Simulation summary

Calculations on orthorhombic Ra2FeGeO6 [Pmc2_1] with r2SCAN+U yield a ρ of 6.78 g cm⁻³ and a decomposition energy (negative if stable) of 85 meV per atom.
Calculations on ZnSe [P63/mmc] with r2SCAN+D3(BJ) yield an enthalpy of formation of -0.52 eV per atom. Experimentally, ZnSe (F-43m) has a formation enthalpy of -163 kJ/mol (298 K).
Calculations on hexagonal Ti2ReB6 [P-6m2] with r²SCAN yield an enthalpy of formation of -0.65 eV per atom.
Calculations on SbFeO2F2 [C2/c] (-1% biaxial strain in the (100) plane) with PBEsol yield a largest single-site spin moment (m_max) of 3.720 μ_B, an E_strained − E_unstrained of 1.343 meV per atom and a direction-averaged in-plane stress σip (positive for tension) of -1.251 GPa.